Computed values

Cd5ZnSSe5 (space group R3, no. 146) by PET-MAD-S 1.6 (machine-learned potential) -> volume of the unit cell (hexagonal axes, Z = 3) 976.5 Å³
RbZnScTe3 (space group Cmcm) by r²SCAN+rVV10 -> volume of the unit cell 761.0 Å³, number of atoms in the cell 24, volume per atom 31.71 Å³
TaPt3 (space group P21/m, no. 11) by r2SCAN -> unit cell volume 249.6 Å³, number of atoms in the cell 16
NbMo3CN (space group Imm2, no. 44) by PBEsol -> unit cell volume (12 atoms) 146.4 Å³
K2Cd2F4BrCl (space group I4mm, no. 107) by WC -> unit-cell volume (Z = 2) 436.5 Å³
CrBr2 (space group C2/m) by r²SCAN+rVV10 -> unit cell volume (Z = 2) 158.9 Å³, volume per atom 26.48 Å³
GaTeBr (space group Pmn21) by HSE06+D3 -> cell volume (Z = 2) 184.8 Å³, volume per atom 30.80 Å³
CaLa2CoO6 (space group P21/c, no. 14) by r²SCAN+U -> volume of the unit cell (Z = 2) 257.4 Å³
SrO4 (space group C2/c) by MACE-MPA-0 (machine-learned potential) (remark: doubtful: it relaxed to a cell whose proportions differ from the given one's by over 8%) -> unit cell volume (Z = 4) 259.7 Å³
AgAu3Pb (space group C2/c) by r2SCAN (remark: doubtful: it relaxed to a cell whose proportions differ from the given one's by over 8%) -> cell volume (Z = 4) 396.2 Å³
NaScSe2 (space group P-3m1) by HSE06 -> volume of the unit cell 93.05 Å³, number of atoms in the cell 4
Li5AgO4 (space group C2/m, no. 12) by r2SCAN -> unit-cell volume (Z = 2) 202.2 Å³, volume per atom 10.11 Å³
cubic perovskite BiAlO3 (space group Pm-3m) by PBEsol -> conventional cell volume (Z = 1) 52.90 Å³, volume per atom 10.58 Å³
HfVTi2O8 (space group P422) by PBE -> volume of the conventional unit cell (12 atoms) 120.5 Å³
In6Al2PtO8 (space group Fm-3m, no. 225) by HSE06 -> unit cell volume 981.6 Å³, number of formula units Z 4
ScTaIr2BiSb (space group I-4, no. 82) by r2SCAN -> volume of the unit cell (Z = 4) 501.4 Å³
VMo3 (space group Fm-3m, no. 225) by PBEsol+SOC -> conventional cell volume (Z = 4) 235.2 Å³
MnTiCl5 (space group C2/m) by r²SCAN+U -> cell volume V 707.3 Å³, number of atoms in the cell 28
ThSF2 (space group Pmmn, no. 59) by SevenNet-l3i5 (machine-learned potential) -> cell volume (8 atoms) 131.4 Å³
NbTaW4 (space group Cmmm, no. 65) by PET-OMAD-S (machine-learned potential) -> volume of the unit cell (12 atoms) 195.5 Å³
Rb3TlCd2F9 (space group P-3m1, no. 164) by r2SCAN -> volume of the conventional unit cell (15 atoms) 273.2 Å³
Cu2MnGeS4 (space group I-42m, no. 121) by r2SCAN -> unit cell volume 303.6 Å³, number of formula units Z 2
Ba2MgTe2I2 (space group I4/mmm, no. 139) by PBEsol -> conventional cell volume 539.2 Å³, number of atoms in the cell 14
CaTi2Ir2 (space group I4/mmm, no. 139) by r2SCAN -> unit cell volume (10 atoms) 193.8 Å³